cubic Laves phase TiCr₂ / r2SCAN-L / density of states within about 0.4 eV of the Fermi level 0.680 states/eV per atom
MnGaGe [Immm] / r2SCAN / density 6.73 g/cm³ / cohesive energy 3.33 eV/atom / states at Fermi level 0.488 per eV per atom
K3Ca2NpO6 [C2/m] / r2SCAN / magnetic moment 0.17 μB/atom
RhGeS [P2₁] / r2SCAN / electron Frohlich coupling 0.337 / electron polaron binding 9.5 meV / electron polaron mass 1.2 m_e / hole Frohlich coupling 0.204 / hole polaron binding 5.8 meV / hole polaron mass 0.54 m_e
HfAs2 [I4/mcm] / r2SCAN / plasma frequency 2.97 eV / rms Fermi velocity 6.94 ×10⁵ m/s / resistivity times mean free path 39.1 ×10⁻¹⁶ Ω m² / lowest plasma frequency 2.68 eV / highest plasma frequency 3.47 eV / resistivity times mean free path along best axis 29.0 ×10⁻¹⁶ Ω m²
Ag3TaS4 [P-43m], Ta on Ag's site / r2SCAN+rVV10 with HSE06 band edges (remark: further charges may be stable) / transition level above valence band (+1/0) 1.06 eV / transition level below conduction band (+1/0) 1.72 eV / transition level above valence band (0/-1) 2.50 eV / transition level below conduction band (0/-1) 0.27 eV
Zr2Cu2Ga [Immm] / r2SCAN / volume 16.8 Å³/atom
LaPdGa₆(001) slab [P4/mmm], La-terminated, with Ga beneath and, on the other side, Ga-terminated, with 2 Ga beneath / r2SCAN / mean surface energy 1.17 J/m² / mean tensile surface stress averaged over directions 0.0 N/m
inverse spinel Zn2SnO4 [Imma], interstitial O, in the growth that favours it most / r2SCAN with HSE06 band edges / formation energy with Fermi level in mid gap 3.20 eV
Cu2HgSiTeS3 [Cm], (110) surface, ending in half a plane of Hg over S, from the bulk band edges / HSE06 / surface electron affinity 4.34 eV
In₂ZrF₆ [C2/m], +2% uniaxial deformation along [100] / PBEsol / energy relative to the unstrained cell 0.561 meV/atom / uniaxial stress, positive in tension 0.440 GPa
ScPt₃(110) [Pm-3m] grown on Sc₄C₃(110) [I-43d] / r2SCAN+rVV10 (remark: this method failed a lab check: work of separation) / work of separation 3.85 J/m²